Calculated properties

According to DFT-PBEsol, MgAlB4 (space group P6/mmm) (1 + 1 superlattice) has a volume of 8.9 Å³ per atom. According to r2SCAN with spin–orbit coupling, the titanium manganese gallium carbide TiMn3Ga2C2 (space group P3m1) has a spin magnetisation of 0.38 T. According to r2SCAN+rVV10, ZrK2Cl4F2 (space group C2/m) has a calculated band gap of 4.06 eV. According to DFT-r2SCAN, Fe2ScLaGe2C (space group Cm) has a largest spin moment within a sphere of 2.01 μB.